orthorhombic CrI2 by SevenNet-0+D3(BJ) (machine-learned potential) (remark: doubtful: it relaxed to a cell whose proportions differ from the given one's by over 8%) -> unit cell volume 356.5 Å³, number of atoms in the cell 12, volume per atom 29.70 Å³
Al6Au2Pd (space group Immm, #71) by DFT-r2SCAN -> cell volume V (Z = 2) 320.4 Å³
HfNb5InSb (space group Pmm2) by DFT-r2SCAN -> volume of the conventional unit cell (Z = 1) 152.2 Å³
KYCdSe3 (space group Cmcm) by HSE06+D3 -> volume of the unit cell 644.6 Å³, number of formula units Z 4, volume per atom 26.86 Å³
InNi2 (space group Pnma, #62) by PET-MAD-S 1.6 (machine-learned potential) -> conventional cell volume (Z = 4) 161.9 Å³
Si2GeN4 (space group P21/m) by DFT-PBEsol -> unit cell volume 155.1 Å³, number of formula units Z 2, volume per atom 11.08 Å³
AlSb (space group P4/mmm, #123) by MACE-MPA-0 (machine-learned potential) -> unit cell volume 103.3 Å³, number of atoms in the cell 4
Al2ScLaO6 (space group I-42m, #121) by CHGNet 0.3.0 (machine-learned potential) -> conventional cell volume 207.5 Å³, number of formula units Z 2
Ba2SrCaO8 (space group Immm) by WC -> unit cell volume 351.0 Å³, number of atoms in the cell 24
W2BaRb2O8 (space group R-3m, #166) by DFT-r2SCAN -> unit cell volume (hexagonal axes, Z = 3) 716.8 Å³, volume per atom 18.38 Å³
SrCuAs (space group P-6m2) by DFT-r2SCAN -> conventional cell volume (3 atoms) 67.32 Å³, volume per atom 22.44 Å³
GaFeMn4 (space group Immm, #71) by r2SCAN+rVV10 -> unit cell volume 314.2 Å³, number of atoms in the cell 24, volume per atom 13.09 Å³
HgAuNa (space group P-6m2, #187) by SevenNet-0 (machine-learned potential) -> unit-cell volume 69.60 Å³, number of formula units Z 1
ZnAg2Au (space group P4/mmm, #123) by rMS-RPBEl -> conventional cell volume (Z = 1) 65.70 Å³
SnGa10Zn2 (space group Fmmm, #69) by DFT-r2SCAN -> volume of the unit cell (52 atoms) 972.4 Å³
GeO2 (space group P4_32_12, #96) by DFT-r2SCAN -> unit cell volume (Z = 4) 176.6 Å³, volume per atom 14.72 Å³